First-principles data

formula, space group, method, remark, bulk over shear modulus, longitudinal sound speed [km/s], transverse sound speed [km/s], mean sound speed [km/s], Debye temperature [K], minimum lattice thermal conductivity [W/(m K)]
NiAlCr4S8, No. 216, r2SCAN, -, 1.94, 6.52, 3.60, 4.02, 463, 1.1
AgVP2S6, P2/c, r²SCAN+rVV10, -, 2.13, 3.91, 2.10, 2.34, 255, 0.60
Ni5Cu, P-6m2, r2SCAN, "metallic, and in good metals electrons carry most of the heat", 2.44, 5.81, 2.99, 3.35, 453, 1.4
ZrPt7Si2, No. 139, r2SCAN, "metallic, and in good metals electrons carry most of the heat", 2.64, 4.70, 2.36, 2.65, 314, 0.83
La2CoPt3Ge4, No. 115, r2SCAN, "metallic, and in good metals electrons carry most of the heat", 2.53, 4.31, 2.19, 2.46, 274, 0.68
Cs3TiBr6, No. 15, r²SCAN+U+rVV10, -, 2.23, 2.18, 1.15, 1.29, 112, 0.21
NbFeIr2, No. 123, r2SCAN, "metallic, and in good metals electrons carry most of the heat", 2.00, 5.38, 2.95, 3.29, 402, 1.1
HfTi3Bi2As2, No. 156, r2SCAN, "metallic, and in good metals electrons carry most of the heat", 1.74, 4.57, 2.61, 2.90, 315, 0.73